First-principles data

## Co1 Sn1 Tc1 Ti1 [F4̄3m]
r²SCAN results
distance to the convex hull: 47 meV atom⁻¹
cohesive energy (E_coh): 5.03 eV per atom
density: 9.12 g cm⁻³
formation enthalpy with spin-orbit coupling: -0.295 eV per atom

## Ba1 O6 Ta2 [P3̄1m], Ta monovacancy (V(Ta)), Δμ at the growth limit of lowest defect ΔHf
r2SCAN with HSE06 band edges results
defect formation energy ΔHD,q (q = -5, EF = EV): 20.73 eV

## Pt1 Ru3 Y4 [Pmmm]
r²SCAN results
Y–Ru nearest-neighbor distance: 2.90 Å
Y–Pt nearest-neighbor distance: 2.96 Å

## Ir1 Nb1 S4 [Pmn2₁]
r2SCAN+rVV10 results
5d orbital population per Ir atom (occupied states): 7.4
DOS-weighted average of E − E_VBM over occupied Ir 5d states: -3.49 eV
4d orbital population per Nb atom (occupied states): 3.9
3p orbital population per S atom (occupied states): 4.4
DOS-weighted average of E − E_VBM over occupied S 3p states: -3.35 eV